DFT results

FePdGeSi (space group P2$_1$) was studied in PET-OMat-S (machine-learned potential), where its unit cell volume (Z = 2) equals 107.6 Å³ and its volume per atom equals 13.45 Å³.
Within DFT (PBEsol), In$_8$P$_4$As$_3$Sb (space group P3m1) is found to have a unit cell volume of 440.0 Å³ and a number of atoms in the cell of 16.
Within MACE-MPA-0 (machine-learned potential), ZrTi$_3$O$_8$ (space group P2) is found to have a volume of the unit cell of 133.8 Å³, a number of formula units Z of 1 and a volume per atom of 11.15 Å³.
KRbGa$_2$Te$_4$ (space group I422) was studied in r²SCANh, where its unit cell volume equals 537.5 Å³ and its number of atoms in the cell equals 16.
Within DFT (r2SCAN), In2GaAlSb4 (space group Pmm2) is found to have a volume of the unit cell (8 atoms) of 256.7 Å³.
Within DFT (r2SCAN), tungsten diboride (space group Pmmn) is found to have a volume of the unit cell (6 atoms) of 57.14 Å³ and a volume per atom of 9.524 Å³.
YGaSnSi (space group P4/mmm) was studied in hybrid DFT (HSE06), where its conventional cell volume (8 atoms) equals 168.4 Å³ and its volume per atom equals 21.05 Å³.
Within PBE+D3(BJ), AlB$_3$As$_4$ (space group Imm2) is found to have a unit cell volume (Z = 2) of 304.2 Å³.